Simulation summary

We ran r2SCAN+rVV10 on hexagonal CdSe(112̄0)/tetragonal CsAuCl₃(001) and found that its work of separation (WoS) is 0.25 J m-2, its shortest interfacial contact distance is 2.78 Å and its interfacial dipole shift is 1.06 eV. We ran r2SCAN+rVV10 on cubic ScAl₃(100)/cubic LaS(100) and found that its work of separation (WoS) is 1.87 J m-2, its shortest interfacial contact distance is 2.68 Å and its CPD is 1.73 eV. When tetragonal AlInAs₂(112) [zincblende (110)]/cubic Ge(100), fit 4 is calculated with r2SCAN+rVV10, the work of separation (WoS) is 1.09 J m-2, the shortest interfacial contact distance is 2.42 Å and the interfacial dipole shift is 0.141 eV. When Cmcm CaPtO3(010) on P-3m1 MgCl2(0001) is calculated with r2SCAN+rVV10, the work of separation (WoS) is 0.340 J m-2, the shortest interfacial contact distance is 3.02 Å and the interfacial dipole shift is -0.143 eV. We ran r2SCAN+rVV10 on hexagonal LiPd(101̄1)/hexagonal Hf(0001) and found that its work of separation (WoS) is 3.33 J m-2, its shortest interfacial contact distance is 2.59 Å and its CPD is -0.893 eV. We ran r2SCAN+rVV10 on P-3m1 AgScSe2(0001) on R-3m RbTbS2(0001) and found that its work of separation (WoS) is 1.16 J m-2, its shortest interfacial contact distance is 2.40 Å and its interfacial dipole shift is 3.63 eV. We ran r2SCAN+rVV10 on orthorhombic Ru₄Si₃(001)/cubic ZnS(100) (remark: this method failed a lab check: work of separation) and found that its work of separation (WoS) is 1.82 J m-2. When cubic Ti₃AlN(110)/monoclinic Nb₂Se₃(101̄) is calculated with r2SCAN+rVV10, the work of separation (WoS) is 2.74 J m-2, the shortest interfacial contact distance is 2.51 Å and the CPD is -1.35 eV. When cubic PdAs₂(100)/tetragonal K₂UO₄(001) is calculated with r2SCAN+rVV10 (remark: this method failed a lab check: work of separation), the work of separation (WoS) is 0.402 J m-2. We ran r2SCAN+rVV10 on tetragonal RbAgO(101)/cubic BeSe(110), fit 2 and found that its work of separation (WoS) is 0.577 J m-2, its shortest interfacial contact distance is 1.48 Å and its interfacial dipole shift is -1.92 eV. We ran r2SCAN+rVV10 on orthorhombic Cu₂SnTe₃(010)/cubic Dy₂O₃(110) (remark: this method failed a lab check: work of separation) and found that its work of separation (WoS) is 0.54 J m-2. When cubic Ta(110)/tetragonal BaAu₂O₄(110), fit 3 is calculated with r2SCAN+rVV10 (remark: this method failed a lab check: work of separation), the work of separation (WoS) is 6.09 J m-2. We ran r2SCAN+rVV10 on R-3m NaInSe2(10-14) on I-4 ZnIn2Se4(001), fit 2 and found that its work of separation (WoS) is 0.689 J m-2, its shortest interfacial contact distance is 2.69 Å and its interfacial dipole shift is -0.643 eV. When cubic CdTe(100)/cubic BaSe(100) is calculated with r2SCAN+rVV10, the work of separation (WoS) is 0.564 J m-2, the shortest interfacial contact distance is 2.71 Å and the interfacial dipole shift is 1.41 eV. When tetragonal Cs₂HgO₂(001)/orthorhombic GaO₂H(100) is calculated with r2SCAN+rVV10, the work of separation (WoS) is 0.224 J m-2, the shortest interfacial contact distance is 3.23 Å and the interfacial dipole shift is -0.725 eV. We ran r2SCAN+rVV10 on Fm-3m Pb(100) on Im-3m W(100) and found that its work of separation (WoS) is 3.09 J m-2, its shortest interfacial contact distance is 2.85 Å and its CPD is -0.558 eV. When cubic Pt(111)/rhombohedral PtCoO₂(011̄2), fit 3 is calculated with r2SCAN+rVV10, the work of separation (WoS) is 2.44 J m-2, the shortest interfacial contact distance is 2.10 Å and the CPD is 0.799 eV. When tetragonal CaHBr(001)/cubic GaAs(110) is calculated with r2SCAN+rVV10, the work of separation (WoS) is 0.233 J m-2, the shortest interfacial contact distance is 3.59 Å and the interfacial dipole shift is -0.115 eV. When cubic TiIr₃(110)/tetragonal CuAlS₂(110) is calculated with r2SCAN+rVV10 (remark: this method failed a lab check: work of separation), the work of separation (WoS) is 2.54 J m-2. When I4/mmm In(110) on Pm-3m CuAu3(110), fit 4 is calculated with r2SCAN+rVV10, the work of separation (WoS) is 2.38 J m-2, the shortest interfacial contact distance is 2.72 Å and the CPD is -0.747 eV. When hexagonal AlB₂(101̄2)/cubic Si(100) is calculated with r2SCAN+rVV10 (remark: this method failed a lab check: work of separation), the work of separation (WoS) is 2.20 J m-2. We ran r2SCAN+rVV10 on monoclinic Nb₂Se(001)/hexagonal LaZn₅(112̄1) and found that its work of separation (WoS) is 1.59 J m-2, its shortest interfacial contact distance is 2.53 Å and its CPD is -0.28 eV. We ran r2SCAN+rVV10 on tetragonal HfO₂(001)/tetragonal Cu₂CdSiTe₄(110) and found that its work of separation (WoS) is 0.39 J m-2, its shortest interfacial contact distance is 1.91 Å and its interfacial dipole shift is 0.09 eV. We ran r2SCAN+rVV10 on trigonal Co₂AlSi₂(112̄0)/monoclinic Pt₆Si₅(001) and found that its work of separation (WoS) is 3.25 J m-2, its shortest interfacial contact distance is 2.32 Å and its CPD is -0.22 eV.